AlZr₆O(112̄0) in R3̄ (thickness t = 4.2 Å) was studied in r²SCAN, where its mean distance to the nearest neighbour equals 2.306 Å, its distance between the film's outermost nuclei equals 3.112 Å and its shortest distance between two atoms equals 2.138 Å.

MgSiO3 in Ibam (+1.12% shear strain between [001] and [010]) was studied in r²SCAN, where its mean distance to the nearest neighbour equals 1.681 Å, its shortest distance from Si to its first shell of neighbours equals 1.614 Å and its longest distance from Si to its first shell of neighbours equals 1.633 Å.

Within r2SCAN+D3(BJ), MoVSe₃Te in P3m1 (at the lattice parameters of TaMoSe₃Te) is found to have a mean distance to the nearest neighbour of 2.559 Å and a mean distance from the V site to its 6 nearest neighbours of 2.519 Å.

Within r²SCAN, Al₂Cu in Cmcm (at the lattice parameters of RhAl₂) is found to have a mean distance to the nearest neighbour of 2.642 Å and a mean distance from the Cu site to its 12 nearest neighbours of 2.703 Å.

Within r²SCAN, ordered TaW₀.₅Mo₀.₅C₂(112̄0) in P3m1 (thickness t = 5.9 Å) is found to have a mean distance to the nearest neighbour of 2.088 Å, a distance between the film's outermost nuclei of 4.390 Å and a shortest distance between two atoms of 2.009 Å.

A (100) film of Ti5Sn (about 8 Å thick, with Hf for the outermost Ti) was studied in GGA-PBEsol, where its mean distance to the nearest neighbour equals 2.844 Å, its height between the outermost atoms equals 6.685 Å and its distance from a replaced site to the nearest atom of the rest of the film equals 2.815 Å.

Within r²SCAN, Al₄TlRh₅ in P4/mmm (shear strain of +3.6% between the [100] and [001] directions) is found to have a mean distance to the nearest neighbour of 2.572 Å, a shortest distance from Tl to its first shell of neighbours of 2.845 Å and a longest distance from Tl to its first shell of neighbours of 3.080 Å.

Ga₂In₂N₃As(010) in Cm (thickness t = 5.1 Å) was studied in GGA-PBEsol, where its mean distance to the nearest neighbour equals 2.027 Å, its distance between the film's outermost nuclei equals 4.659 Å and its shortest distance between two atoms equals 1.861 Å.

Within r²SCAN, AlSr₂O₄(100) in I4/mmm (thickness t = 9.4 Å) is found to have a mean distance to the nearest neighbour of 2.073 Å, a distance between the film's outermost nuclei of 7.848 Å and a shortest distance between two atoms of 1.824 Å.

AlRu in P4mm (at the lattice parameters of AgAl) was studied in r²SCAN (remark: doubtful: a control may not isolate what it is meant to, or may not be quite as described), where its mean distance to the nearest neighbour equals 2.522 Å and its mean distance from the Ru site to its 12 nearest neighbours equals 2.668 Å.

KNaSe in Cmme (at the lattice parameters of NaAgSe) was studied in GGA-PBEsol, where its mean distance to the nearest neighbour equals 2.817 Å and its mean distance from the K site to its 2 nearest neighbours equals 3.028 Å.

CsRbWO4 in I-4 (on the lattice of CsRbOsO4) was studied in r²SCAN, where its mean distance to the nearest neighbour equals 2.065 Å and its mean distance from the W site to its 4 nearest neighbours equals 1.786 Å.

ordered Cu₂Sn₀.₅Si₀.₅S₃ in Cm (-3.6% equibiaxial strain in (001), other strain components zero) was studied in HSE, where its mean distance to the nearest neighbour equals 2.199 Å, its shortest distance from Sn to its first shell of neighbours equals 2.328 Å and its longest distance from Sn to its first shell of neighbours equals 2.480 Å.

ordered AlP₀.₆As₀.₄ in C2 (at the lattice parameters of Ga₅P₃As₂) was studied in r²SCAN, where its mean distance to the nearest neighbour equals 2.381 Å and its mean distance from the Al site to its 4 nearest neighbours equals 2.397 Å.

RhMo in P4/mmm (-2.4% equibiaxial strain in (001), other strain components zero) was studied in r²SCAN, where its mean distance to the nearest neighbour equals 2.662 Å, its shortest distance from Rh to its first shell of neighbours equals 2.662 Å and its longest distance from Rh to its first shell of neighbours equals 2.708 Å.

Within r2SCAN+D3(BJ), Hf2VS2Se4 in P-3m1 (+1.6% uniaxial strain along [0001], other dimensions held) is found to have a mean distance to the nearest neighbour of 2.560 Å, a shortest distance from S to its first shell of neighbours of 2.526 Å and a longest distance from S to its first shell of neighbours of 2.526 Å.